{"compound": "Y₃Mg₂RuIr₂Zn", "space_group": "Amm2", "method": "DFT-r2SCAN", "elastic constant (C11) [GPa]": 139, "elastic constant (C12) [GPa]": 86.1, "elastic constant (C13) [GPa]": 93.3, "elastic constant (C22) [GPa]": 152, "elastic constant (C23) [GPa]": 62.9, "elastic constant (C33) [GPa]": 143}
{"compound": "Mg₃Rh₈B₆", "space_group": "Fmmm", "method": "DFT-r2SCAN", "elastic constant (C44) [GPa]": 83.2, "elastic constant (C55) [GPa]": 56.2, "elastic constant (C66) [GPa]": 75.8}
{"compound": "PbTbCuSe3", "space_group": "Pnma", "method": "DFT-r2SCAN", "elastic constant (C44) [GPa]": 31.4, "elastic constant (C55) [GPa]": 15.9, "elastic constant (C66) [GPa]": 25.4}
{"compound": "La₂NiAg₂", "space_group": "C2/m", "method": "DFT-r2SCAN", "elastic constant (C44) [GPa]": 20.7, "elastic constant (C55) [GPa]": 24.2, "elastic constant (C66) [GPa]": 12.3, "elastic constant (C15) [GPa]": 4.6, "elastic constant (C25) [GPa]": 3.0, "elastic constant (C35) [GPa]": 6.5}
{"compound": "Cs₂MgH₄", "space_group": "Pnma", "method": "DFT-r2SCAN", "elastic constant (C11) [GPa]": 26.4, "elastic constant (C12) [GPa]": 7.1, "elastic constant (C13) [GPa]": 7.9, "elastic constant (C22) [GPa]": 23.5, "elastic constant (C23) [GPa]": 6.1, "elastic constant (C33) [GPa]": 22.4}
{"compound": "D1a TiCu₄", "method": "DFT-r2SCAN", "elastic constant (C11) [GPa]": 210, "elastic constant (C12) [GPa]": 120, "elastic constant (C13) [GPa]": 147, "elastic constant (C33) [GPa]": 191, "elastic constant (C44) [GPa]": 94.0, "elastic constant (C66) [GPa]": 85.2}
{"compound": "BaLa2TeO7", "space_group": "P21/c", "method": "DFT-r2SCAN", "elastic constant (C11) [GPa]": 124, "elastic constant (C12) [GPa]": 59.0, "elastic constant (C13) [GPa]": 64.0, "elastic constant (C22) [GPa]": 181, "elastic constant (C23) [GPa]": 60.5, "elastic constant (C33) [GPa]": 191}
{"compound": "Mg₂Mn₃O₈", "space_group": "P6₃mc", "method": "r2SCAN+U", "elastic constant (C11) [GPa]": 325, "elastic constant (C12) [GPa]": 120, "elastic constant (C13) [GPa]": 95.7, "elastic constant (C33) [GPa]": 196, "elastic constant (C44) [GPa]": 53.6}
{"compound": "Ti₂VSe₄", "space_group": "C2/m", "method": "DFT-r2SCAN", "elastic constant (C46) [GPa]": 7.4}
{"compound": "K2P2S6", "space_group": "Immm", "method": "r2SCAN+rVV10", "elastic constant (C11) [GPa]": 51.2, "elastic constant (C12) [GPa]": 5.0, "elastic constant (C13) [GPa]": 5.4, "elastic constant (C22) [GPa]": 22.1, "elastic constant (C23) [GPa]": 11.1, "elastic constant (C33) [GPa]": 39.7}
{"compound": "CePt3B", "space_group": "P4mm", "method": "DFT-r2SCAN", "elastic constant (C11) [GPa]": 246, "elastic constant (C12) [GPa]": 149, "elastic constant (C13) [GPa]": 137, "elastic constant (C33) [GPa]": 260, "elastic constant (C44) [GPa]": 60.3, "elastic constant (C66) [GPa]": 108}
{"compound": "ordered PdIn₀.₂₅Al₀.₇₅", "space_group": "R3", "method": "DFT-r2SCAN", "elastic constant (C11) [GPa]": 225, "elastic constant (C12) [GPa]": 114, "elastic constant (C13) [GPa]": 117, "elastic constant (C33) [GPa]": 228, "elastic constant (C44) [GPa]": 62.0, "elastic constant (C14) [GPa]": 0.5}
{"compound": "Sc₂Co₅SnB₂", "space_group": "P4/mbm", "method": "DFT-r2SCAN", "elastic constant (C11) [GPa]": 301, "elastic constant (C12) [GPa]": 95.5, "elastic constant (C13) [GPa]": 121, "elastic constant (C33) [GPa]": 327, "elastic constant (C44) [GPa]": 121, "elastic constant (C66) [GPa]": 101}
{"compound": "Cs₂PBr₅", "space_group": "I4mm", "method": "r2SCAN+rVV10", "elastic constant (C11) [GPa]": 19.7, "elastic constant (C12) [GPa]": 6.9, "elastic constant (C13) [GPa]": 10.8, "elastic constant (C33) [GPa]": 20.7, "elastic constant (C44) [GPa]": 10.2, "elastic constant (C66) [GPa]": 7.1}
{"compound": "Pd6Si5", "space_group": "P21/m", "method": "DFT-r2SCAN", "elastic constant (C46) [GPa]": 3.3}
{"compound": "SrCa₂Ti₂O₇", "space_group": "I4/mmm", "method": "DFT-r2SCAN", "elastic constant (C11) [GPa]": 311, "elastic constant (C12) [GPa]": 81.2, "elastic constant (C13) [GPa]": 101, "elastic constant (C33) [GPa]": 298, "elastic constant (C44) [GPa]": 94.9, "elastic constant (C66) [GPa]": 97.1}
{"compound": "Sr₂MnZrS₅", "space_group": "Cmc2₁", "method": "DFT-r2SCAN", "elastic constant (C44) [GPa]": 26.8, "elastic constant (C55) [GPa]": 29.1, "elastic constant (C66) [GPa]": 31.2}
{"compound": "Ti₃Mo₂", "space_group": "I4/mmm", "method": "DFT-r2SCAN", "remark": "elastically unstable", "elastic constant (C11) [GPa]": 221, "elastic constant (C12) [GPa]": 116, "elastic constant (C13) [GPa]": 124, "elastic constant (C33) [GPa]": 179, "elastic constant (C44) [GPa]": -10.8, "elastic constant (C66) [GPa]": 28.2}
{"compound": "CaBiO₃", "space_group": "P2₁/c", "method": "DFT-r2SCAN", "elastic constant (C44) [GPa]": 56.2, "elastic constant (C55) [GPa]": 42.0, "elastic constant (C66) [GPa]": 63.2, "elastic constant (C15) [GPa]": -5.3, "elastic constant (C25) [GPa]": -16.2, "elastic constant (C35) [GPa]": 15.3}
{"compound": "Mg3FeO4", "space_group": "P21/m", "method": "r2SCAN+U", "elastic constant (C44) [GPa]": 105, "elastic constant (C55) [GPa]": 74.3, "elastic constant (C66) [GPa]": 79.3, "elastic constant (C15) [GPa]": 9.9, "elastic constant (C25) [GPa]": 32.9, "elastic constant (C35) [GPa]": 18.4}
{"compound": "Ba4Zn3Si", "space_group": "Pmm2", "method": "DFT-r2SCAN", "elastic constant (C44) [GPa]": 11.2, "elastic constant (C55) [GPa]": 6.4, "elastic constant (C66) [GPa]": 10.9}
{"compound": "VMoGaC", "space_group": "P6̄m2", "method": "DFT-r2SCAN", "elastic constant (C11) [GPa]": 343, "elastic constant (C12) [GPa]": 95.0, "elastic constant (C13) [GPa]": 145, "elastic constant (C33) [GPa]": 313, "elastic constant (C44) [GPa]": 151}
{"compound": "PrTmS₃", "space_group": "P2₁/m", "method": "DFT-r2SCAN", "elastic constant (C11) [GPa]": 133, "elastic constant (C12) [GPa]": 51.9, "elastic constant (C13) [GPa]": 55.8, "elastic constant (C22) [GPa]": 157, "elastic constant (C23) [GPa]": 55.2, "elastic constant (C33) [GPa]": 133}
{"compound": "Li2HfTeO6", "space_group": "R3", "method": "DFT-r2SCAN", "elastic constant (C15) [GPa]": -13.5}